Simulation summary

r²SCAN run on Pd8Pt2Ag (space group No. 12) finished: slope of ln(magnetic moment) vs. ln(volume) = 3.46, bulk modulus B = 185 GPa
r²SCAN+rVV10 with HSE06 band edges run on erbium(0001) on zinc hexafluorostannate (01-12) (remark: this method failed a lab check: a barrier's change between two metals on one substrate; 4f levels left out) finished: hole Schottky barrier = 6.11 eV
r²SCAN run on HfIrAl2 (space group No. 63) finished: real relative permittivity (n² − k²) at 633 nm = -1.5, optical dielectric constant (imaginary part, 633 nm) = 20
r²SCAN+rVV10 run on PdSO3 (space group No. 11) finished: elastic constant C44 = 18.3 GPa, elastic constant C55 = 39.8 GPa, elastic constant C66 = 7.1 GPa, elastic constant C15 = -8.3 GPa, elastic constant C25 = -0.3 GPa, elastic constant C35 = -51.5 GPa
r²SCAN run on Ag4SiO4 (space group No. 86) finished: κL along the highest-κ direction at 300 K (r2SCAN, BTE) = 1.15 W/(m·K)
r²SCAN+U run on FeAs2O4 (space group No. 135), O_i center finished: binding energy of a single interstitial O atom = 1.07 eV, effective volume of one added oxygen atom = 2.7 Å³, change in total magnetic moment of the cell on adding one O atom = 0.00 μ_B, abs(ΔV) for one added O atom = 2.7 Å³
HSE06 + spin-orbit coupling run on AlN/In0.0625Al0.75Ga0.1875N on AlN(0001) (remark: this method failed a lab check: barrier for holes) finished: band offset VBM(AlN) − VBM(In0.0625Al0.75Ga0.1875N) = -0.431 eV
HISS run on BaVF6 (space group No. 166), (11-20) surface plane, thickness t = 3.7 Å finished: magnetic moment = 0.1 μ_B/atom
r²SCAN run on ZrAu5 (space group No. 189) finished: ΔEf = -0.3 eV per atom
r²SCAN run on HfFe4Pd (space group No. 216), +4.5% [110]/[001] shear strain finished: calculated band gap = 0.0 eV
HSE06 run on GaAlS3 (space group No. 8) finished: calculated minimum direct band gap = 3.05 eV, calculated band gap including spin-orbit coupling = 3.03 eV
r²SCAN shifted to the HSE06 gap run on Rb2K3OsO6 (space group No. 12) finished: calculated offset of the absorption onset above the band gap = 0.04 eV, optical absorption edge at 10 μm⁻¹ (direct transitions only) = 1.48 eV, direct absorption coefficient at 589 nm = 0.00 per μm, ideal solar conversion efficiency of a 0.5 micron thick PV cell without phonon-assisted absorption = 16.8 %
r²SCAN+rVV10 shifted to the HSE06 gap run on K3Ta2S11 (space group No. 15) finished: index of refraction at 589 nm for light polarized 21° from the c-axis = 2.37, index of refraction for b-polarized light (589 nm) = 2.38, refractive index at 589 nm in a direction 10° from the a axis = 2.53
r²SCAN run on Mg6SO3Se2 (space group No. 1), (100) plane strained biaxially by +3% (remark: without LO-TO splitting) finished: highest phonon wavenumber at q = 0 (without LO–TO splitting) = 522 cm-1
r²SCAN run on La8CO4N3 (space group No. 166) finished: bulk resistivity times mean free path along the axis where the product is largest = 18.0 ×10⁻¹⁶ Ω m²
r²SCAN+rVV10 run on C18H34CoN4O14 (space group No. 2) finished: paramagnetic Curie–Weiss temperature = -0.30 K